Computed values

Zr6InC in #148 / r²SCAN / unit cell volume (hexagonal axes) 505.4 Å³ / number of atoms in the cell 24
NbSe2 in #205 / GFN1-xTB (tight binding) / unit cell volume (12 atoms) 232.8 Å³ / volume per atom 19.40 Å³
Mn4Fe4Co in #139 / PBEsol / unit cell volume 192.3 Å³ / number of atoms in the cell 18
Pb3STe2 in #164 / r²SCAN / unit cell volume 191.4 Å³ / number of formula units Z 1 / volume per atom 31.90 Å³